Calculated properties

formula	space group	method	result
CN3O2Y6	C2/m	DFT-r2SCAN	elastic constant (C11) 313 GPa; elastic constant (C12) 80.7 GPa; elastic constant (C13) 81.1 GPa; elastic constant (C22) 315 GPa; elastic constant (C23) 82.1 GPa; elastic constant (C33) 315 GPa
Ba2In3Sn2	C2/m	DFT-r2SCAN	elastic constant (C11) 64.7 GPa; elastic constant (C12) 27.8 GPa; elastic constant (C13) 21.4 GPa; elastic constant (C22) 65.5 GPa; elastic constant (C23) 26.1 GPa; elastic constant (C33) 50.9 GPa
CaNbO4	P-1	DFT-r2SCAN	elastic constant (C44) 37.0 GPa; elastic constant (C55) 35.1 GPa; elastic constant (C66) 51.0 GPa; elastic constant (C14) 0.6 GPa; elastic constant (C15) 14.5 GPa; elastic constant (C16) -15.7 GPa
FePt4	C2	DFT-r2SCAN	elastic constant (C11) 350 GPa; elastic constant (C12) 177 GPa; elastic constant (C13) 198 GPa; elastic constant (C22) 373 GPa; elastic constant (C23) 186 GPa; elastic constant (C33) 365 GPa
Ge4Ir3La2V	P-4m2	DFT-r2SCAN	elastic constant (C11) 196 GPa; elastic constant (C12) 102 GPa; elastic constant (C13) 121 GPa; elastic constant (C33) 194 GPa; elastic constant (C44) 56.2 GPa; elastic constant (C66) 26.5 GPa
AuRbSe	Cmcm	r2SCAN+rVV10	elastic constant (C11) 46.4 GPa; elastic constant (C12) 2.5 GPa; elastic constant (C13) 1.2 GPa; elastic constant (C22) 46.2 GPa; elastic constant (C23) 22.4 GPa; elastic constant (C33) 29.3 GPa
La4Cu3Ag	Pmm2	DFT-r2SCAN	elastic constant (C44) 14.1 GPa; elastic constant (C55) 5.6 GPa; elastic constant (C66) 15.1 GPa
AgCoInF6	P-31c	r2SCAN+U	elastic constant (C11) 106 GPa; elastic constant (C12) 68.5 GPa; elastic constant (C13) 40.0 GPa; elastic constant (C33) 40.8 GPa; elastic constant (C44) 13.9 GPa; elastic constant (C15) 5.0 GPa
N3Ti2V2	C2/m	DFT-r2SCAN	elastic constant (C11) 371 GPa; elastic constant (C12) 135 GPa; elastic constant (C13) 203 GPa; elastic constant (C22) 458 GPa; elastic constant (C23) 102 GPa; elastic constant (C33) 413 GPa
Fe2O12P3	R-3c	r2SCAN+U	elastic constant (C11) 148 GPa; elastic constant (C12) 83.0 GPa; elastic constant (C13) 71.7 GPa; elastic constant (C33) 82.1 GPa; elastic constant (C44) 51.2 GPa; elastic constant (C14) -9.9 GPa
Al11Ti5	P4mm	DFT-r2SCAN	elastic constant (C11) 217 GPa; elastic constant (C12) 74.4 GPa; elastic constant (C13) 60.7 GPa; elastic constant (C33) 224 GPa; elastic constant (C44) 99.7 GPa; elastic constant (C66) 104 GPa
CrI2	C2/m	r2SCAN+U+rVV10	elastic constant (C44) 6.5 GPa; elastic constant (C55) 5.7 GPa; elastic constant (C66) 11.5 GPa; elastic constant (C15) 1.6 GPa; elastic constant (C25) -0.7 GPa; elastic constant (C35) 0.7 GPa